compound & symmetry & functional & result \\
\hline
InGa$_3$P$_4$ & Amm2 & PBE+D3 & cell volume 351.8 Å³; number of formula units Z 2 \\
Na$_2$Be$_4$(B$_2$O$_5$)(BO$_3$)$_2$ & P1 & revPBE+D3 & unit-cell volume 1616 Å³; number of atoms in the cell 168 \\